- δ-WN, [1-100], [11-20] shear strain component = +1.8%: DFT-PBEsol minimum optical phonon frequency ω_min at the Γ point (imaginary modes negative) 470.1 cm⁻¹
- Pd4Ni [I4/mmm, #139], [110] axis strained by +2%, remaining dimensions unchanged: MEAM (force field) minimum optical phonon frequency ω_min at the Γ point (imaginary modes negative) 76.36 cm⁻¹
- AlB2 [P6/mmm, #191]: vdW-DF3-opt1 minimum optical phonon frequency ω_min at the Γ point (imaginary modes negative) 283.1 cm⁻¹
- RbKZnSn [P21/m, #11], +3.6% biaxial (001) strain at constant perpendicular cell length: DFT-HSE06 minimum optical phonon frequency ω_min at the Γ point (imaginary modes negative) 37.02 cm⁻¹
- Na3In3SeS5 [P31m, #157], pressure: 2 GPa: DFT-PBEsol minimum optical phonon frequency ω_min at the Γ point (imaginary modes negative) 83.77 cm⁻¹
- TiNbGe [I4/mmm]: PET-OMat-S (machine-learned potential) minimum optical phonon frequency ω_min at the Γ point (imaginary modes negative) 99.49 cm⁻¹
- NiAuAg2 [R3m, #160]: DFT-PBEsol minimum optical phonon frequency ω_min at the Γ point (imaginary modes negative) 53.85 cm⁻¹
- H2As2ZrO6 [P-3m1, #164], lattice fixed to that of H2P2ZrO6: rVV10 minimum optical phonon frequency ω_min at the Γ point (imaginary modes negative) -156.2 cm⁻¹
- HfNb5 [Cmmm, #65], lattice fixed to that of TaNb5: DFT-HSE06 minimum optical phonon frequency ω_min at the Γ point (imaginary modes negative) 85.22 cm⁻¹
- TaNbAsP [Imm2, #44]: PET-OMat-S (machine-learned potential) minimum optical phonon frequency ω_min at the Γ point (imaginary modes negative) 134.8 cm⁻¹
- PbBr3 [C2/m, #12]: rev-vdW-DF2 minimum optical phonon frequency ω_min at the Γ point (imaginary modes negative) 25.01 cm⁻¹
- Pt6SiGe3 [C2/m]: DFT-PBEsol minimum optical phonon frequency ω_min at the Γ point (imaginary modes negative) 51.37 cm⁻¹
- NbTaW2Si2 [Fmm2, #42]: DFT-r2SCAN minimum optical phonon frequency ω_min at the Γ point (imaginary modes negative) 99.18 cm⁻¹
- Sr2HfS4 [I4/mmm, #139]: AM05 minimum optical phonon frequency ω_min at the Γ point (imaginary modes negative) -66.24 cm⁻¹
- YMnRh2 [P4/mmm, #123]: PET-OMat-S (machine-learned potential) minimum optical phonon frequency ω_min at the Γ point (imaginary modes negative) 99.12 cm⁻¹
- Nb2CuGe [P4/mmm]: DFT-HSE06 minimum optical phonon frequency ω_min at the Γ point (imaginary modes negative) 134.3 cm⁻¹